Compound & Symmetry & Method & net magnetization [μ_B/atom] \\
\hline
La2Cu2O5 & C2/c, No. 15 & r²SCAN & 0.00 \\